## SrIr6SiSb3 [P-6m2]
r2SCAN results
Re(ε) at 633 nm: 11
optical dielectric constant (imaginary part, 633 nm): 21

## Tl4CdI6 [P4/mnc, No. 128], neutral missing I atom (VI)
r²SCAN+rVV10 results
net magnetic moment of the vacancy supercell relative to the pristine supercell: 1 μ_B

## Nb2Te [P4/nmm]
r²SCAN+rVV10 results
shear modulus μ: 36.0 GPa
Young's modulus (Y): 92.7 GPa
Poisson's coefficient ν: 0.29
density ρ: 8.03 g/cm^3
bulk modulus: 60.6 GPa
universal anisotropy index A^U: 3.3

## Ba2GaHP4O14 [P-1]
r2SCAN results
DOS effective mass md* of the conduction band: 0.51 m_0
effective density of states at the conduction band edge at room temperature: 9.3e+18 cm^-3
energy separation between the two lowest conduction bands: 1.35 eV
hole effective mass: 5.1 m_0
hole density-of-states effective mass: 7.7 m_0
valence band effective density of states Nv at room temperature: 5.3e+20 cm^-3

## Hf2MnRu [P4/mmm, No. 123]
r2SCAN results
average Bader volume per Hf atom: 14.3 Å3
average Bader volume per Mn atom: 16.7 Å3
average Bader volume per Ru atom: 22.2 Å3

## Ni6Cu3Zn [Cm]
r2SCAN results
net magnetization: 0.30 T
spin polarization P at the Fermi energy: -53 %

## Sc5Hf3C8 [R-3m]
r²SCAN+rVV10 results
density of states within about 0.4 eV of the Fermi energy: 0.514 states/eV per atom

## Ca2Au3P [Pmm2]
r2SCAN results
ρλ along the worst axis: 23.3 ×10⁻¹⁶ Ω m²

## NbMn2Pt9 [P4/mmm, No. 123]
r²SCAN + spin-orbit coupling results
MAE density: -1.68 MJ/m³
magnetocrystalline energy: -0.96 meV per magnetic atom
spin magnetization: 0.64 T

## LaYZr2O7 [Imma], holes
r²SCAN + spin-orbit coupling results
Seebeck coefficient at 600 K and a carrier concentration of 1e+18 cm⁻³: 788 μV K⁻¹
Seebeck coefficient at 600 K and a carrier concentration of 1e+19 cm⁻³: 590 μV K⁻¹
Seebeck coefficient at 600 K and a carrier concentration of 1e+20 cm⁻³: 392 μV K⁻¹
Seebeck coefficient at 600 K and a carrier concentration of 1e+21 cm⁻³: 197 μV K⁻¹

## CsCo2MnBr8 [R-3, No. 148]
HSE06 results
magnitude of the largest Mn magnetic moment within atomic spheres: 4.34 μ_B
magnitude of the largest Co magnetic moment within atomic spheres: 2.63 μ_B
magnitude of the largest Br magnetic moment within atomic spheres: 0.13 μ_B

## Ni4B3 [Pnma, No. 62]
r2SCAN results
free-carrier plasma frequency: 2.79 eV
RMS Fermi velocity: 2.46 ×10⁵ m/s
ρ0 × λ: 17.5 ×10⁻¹⁶ Ω m²
minimum unscreened plasma frequency: 2.34 eV
Drude plasma energy (maximum over directions): 3.22 eV
resistivity × MFP along the best axis: 13.8 ×10⁻¹⁶ Ω m²

## Ba4Nd2Cu2O9 [P-4n2, No. 118]
r2SCAN results
enthalpy of formation: -2.6 eV atom⁻¹

## RbPt2S3 [R-3m, No. 166]
r2SCAN results
me* (∥ ab): 0.43 m_0
electron effective mass along the c axis: 1.3 m_0

## NpMgPd6 [P4/mmm, No. 123]
r2SCAN results
density ρ: 11.41 g/cm^3
energy above the convex hull of competing phases: 20 meV per atom
cohesive energy per atom: 4.45 eV atom⁻¹

## HfZrMoGa [P4mm, No. 99]
r2SCAN results
product of resistivity and electron mean free path in the ab plane: 11.69 10⁻¹⁶ Ω m²
ρλ along the c-axis: 22.69 10⁻¹⁶ Ω m²